With HSE06, we obtain for the point defect C_i in amorphous O-Zr (33.3 at.% Zr, balance O) (remark: this method failed its lab check; a learned potential made the glass; often metastable) a std. dev. of the +1/0 charge transition level (above VBM, over sites) of 0.38 eV, a std. dev. of the 0/-1 charge transition level (above VBM, over sites) of 0.48 eV and a std. dev. of the +1/-1 charge transition level (above VBM, over sites) of 0.39 eV.
Calculations on Sc2O2S (space group P-3m1) with PBEsol yield an electron band mass of 0.78 m_0.
Calculations on orthorhombic NH4MnF3 with HSE06 yield a computed Eg^dir of 5.46 eV.
Calculations on the Au_Si–Ga_Si center in diamond cubic Si (space group Fd-3m) with HSE06 (remark: another spin is within 0.1 eV) yield a μ_spin(q = 0) of 2 μ_B.
Calculations on CaRh2GaSi (space group P4/nmm) with r2SCAN yield a Ca 3d partial density of states at the Fermi level per eV per Ca atom of 0.21, a Rh 4d partial density of states at the Fermi level per eV per Rh atom of 0.31, a Ga 4s partial density of states at the Fermi level per eV per Ga atom of 0.058, a Ga 4p partial density of states at the Fermi level per eV per Ga atom of 0.38 and a Si 3p partial density of states at the Fermi level per eV per Si atom of 0.21.
Calculations on RbScO2 (space group P63/mmc) with r2SCAN yield a minimum scandium–oxygen bond distance d_min of 2.16 Å and a minimum rubidium–oxygen bond distance d_min of 2.83 Å.
With r2SCAN+rVV10 shifted to the HSE06 gap, we obtain for Sr3SnS4 (space group I4/mmm) a computed onset energy in excess of the band gap Eg of 0.04 eV, a direct absorption onset at α = 10 μm⁻¹ of 1.69 eV, an α_dir(589 nm) of 13 per μm and an ideal solar cell efficiency for a 0.5 μm thick absorber with direct absorption only of 31.3 %.
With r2SCAN, we obtain for Ni6Rh3Sb7Te5 (space group P31m) a total magnetic moment per atom of 0.0 μB/atom.